First-principles data

Q: What does SevenNet-l3i5 (machine-learned potential) give for Cd2SnO4 (Pbam)?
A: The unit-cell volume is 186.4 Å³ and the number of atoms in the cell is 14.

Task: estimate the r²SCAN+rVV10 result for hexagonal BaIn2P2 (#194).
Answer: unit-cell volume 277.2 Å³, number of atoms in the cell 10 and volume per atom 27.72 Å³

Q: What does r²SCAN give for tetragonal AuInBi (#129)?
A: The unit-cell volume (Z = 2) is 158.9 Å³.

Q: What does HISS give for orthorhombic MoNiAg2Al6 (#38)?
A: The unit-cell volume is 297.9 Å³ and the number of formula units Z is 2.